[HSE12] Nb₃Au (P4/nmm, tetragonal): unit cell volume (Z = 2) = 141.3 Å³, volume per atom = 17.66 Å³
[PBEsol] Y₂AlSi₂ (C2/m, monoclinic): unit cell volume = 198.4 Å³, number of formula units Z = 2, volume per atom = 19.84 Å³
[SevenNet-0 (machine-learned potential)] NbRuCoAl (P4mm, tetragonal) (remark: doubtful: it relaxed to a cell whose proportions differ from the given one's by over 8%): unit cell volume (4 atoms) = 55.52 Å³, volume per atom = 13.88 Å³
[PBE] ordered Cd₀.₅Hg₀.₅S₀.₅Te₀.₅ (P3m1, trigonal): unit cell volume = 126.3 Å³, number of atoms in the cell = 4, volume per atom = 31.58 Å³
[PET-OMat-S (machine-learned potential)] ZrTa2C3 (Cmcm): unit cell volume (24 atoms) = 281.9 Å³
[r2SCAN] BaYAuTe₃ (Cmcm, orthorhombic): unit cell volume = 776.1 Å³, number of atoms in the cell = 24
[PBEsol] HfTiGe2O8 (C2/m): unit cell volume = 249.9 Å³, number of formula units Z = 2
[PET-OMat-S (machine-learned potential)] rhombohedral LaGaO3 (R-3c): unit cell volume (hexagonal axes, 30 atoms) = 365.8 Å³
[r2SCAN+D3(BJ)] ordered K₀.₅Na₀.₅CaClBr₂ (Amm2, orthorhombic): unit cell volume (20 atoms) = 570.7 Å³
[rev-vdW-DF2] Mo₃ReS₈ (Imm2, orthorhombic): unit cell volume = 426.0 Å³, number of atoms in the cell = 24
[r2SCAN] Ag4Ga3 (Fmm2): unit cell volume (28 atoms) = 483.1 Å³
[SG4] Hf₂Co (I4/mcm, tetragonal): unit cell volume (12 atoms) = 208.3 Å³
[PBEsol] Y₂Sc₂Ge₂N (I4/mmm, tetragonal): unit cell volume (Z = 2) = 271.7 Å³, volume per atom = 19.41 Å³
[PET-OMat-S (machine-learned potential)] GeHf₃C₃Sn (Amm2, orthorhombic): unit cell volume = 301.0 Å³, number of formula units Z = 2
[r2SCAN] CaHgO₂ (R-3m, rhombohedral): unit cell volume (hexagonal axes, Z = 3) = 207.0 Å³, volume per atom = 17.25 Å³
[r2SCAN] Tb₄ZnSe₃ (I4/mmm, tetragonal): unit cell volume (16 atoms) = 388.8 Å³
[r2SCAN+D3(BJ)+SOC] ZrPtZn (Cmcm): unit cell volume = 204.9 Å³, number of atoms in the cell = 12
[r2SCANh] wurtzite MnO: unit cell volume (Z = 2) = 52.08 Å³
[r2SCAN] GeSiO₄ (P6₃mc, hexagonal): unit cell volume = 224.4 Å³, number of formula units Z = 2
[r2SCAN] Ca2RhAu (Fm-3m): unit cell volume = 342.9 Å³, number of atoms in the cell = 16
[r2SCAN] LaRh₂PtB (P4/mmm, tetragonal): unit cell volume = 79.44 Å³, number of formula units Z = 1
[SevenNet-0 (machine-learned potential)] HfTiSi₂O₈ (Pmmm, orthorhombic): unit cell volume = 119.6 Å³, number of formula units Z = 1
[PET-OMat-S (machine-learned potential)] CoMn (P-3m1, trigonal): unit cell volume (12 atoms) = 141.0 Å³, volume per atom = 11.75 Å³
[r2SCAN] UZr₂C₃ (Fddd, orthorhombic): unit cell volume (96 atoms) = 1328 Å³